{"formula": "Ag1 Co1 Cu1 Ir1", "sg": "Pmm2", "xc": "DFT (PBEsol)", "volume of the conventional unit cell (4 atoms) [Å³]": 53.26}
{"formula": "TiSi", "sg": "Fm-3m", "xc": "RPBE", "unit-cell volume [Å³]": 135.5, "number of formula units Z": 4, "volume per atom [Å³]": 16.94}
{"formula": "C2 Si1 Ta1", "sg": "P63mc", "xc": "DFT (PBEsol)", "volume of the unit cell [Å³]": 97.38, "number of formula units Z": 2, "volume per atom [Å³]": 12.17}
{"formula": "Co4 In3 Zn1", "sg": "P4/mmm", "xc": "DFT (PBEsol)", "unit cell volume (Z = 1) [Å³]": 109.6}